| Crystal | Space group | Functional | Result |
|---|---|---|---|
| AuCuRb2I4Br2 | Fmmm, orthorhombic | PET-OMat-S (machine-learned potential) | volume of the conventional unit cell (40 atoms) 1572 Å³ |
| Hf3Pt | Pm-3n | DFT-r2SCAN | volume of the unit cell 155.7 Å³; number of atoms in the cell 8; volume per atom 19.46 Å³ |
| beta-tritin tetranitride | - | SevenNet-l3i5 (machine-learned potential) | unit cell volume (14 atoms) 243.3 Å³ |
| Ta2Se3 (tantalum selenide) | P21/m, monoclinic | DFT-r2SCAN | unit cell volume (Z = 2) 203.8 Å³ |
| CdZnSe2 (cadmium zinc selenide) | R3m, rhombohedral | PET-OMAD-S (machine-learned potential) | conventional cell volume (hexagonal axes) 302.3 Å³; number of atoms in the cell 12 |
| γ-magnesium orthogermanate | - | MACE-MPA-0+D3(BJ) (machine-learned potential) | volume of the conventional unit cell (56 atoms) 574.6 Å³ |
| fluorite-type SrCl2 | Fm-3m | PET-OMAD-S+D3(BJ) (machine-learned potential) | unit cell volume (Z = 4) 318.0 Å³ |
| cubic antiperovskite Ca3GeO | Pm-3m, cubic | PET-OMAD-S (machine-learned potential) | volume of the unit cell 101.8 Å³; number of atoms in the cell 5 |
| Ti2CN4 | P-3m1 | BEEF-vdW | cell volume 75.39 Å³; number of atoms in the cell 7 |
| CoMn2Br6 (cobalt manganese bromide) | C2/m, monoclinic | r2SCAN+U+rVV10 | volume of the conventional unit cell (18 atoms) 471.6 Å³ |
| WMo2SnSe8 | P3m1 | rVV10 | unit-cell volume 271.3 Å³; number of atoms in the cell 12 |
| LiTi3O6 (lithium titanium oxide) | C2/c, monoclinic | DFT-r2SCAN | cell volume 422.8 Å³; number of atoms in the cell 40 |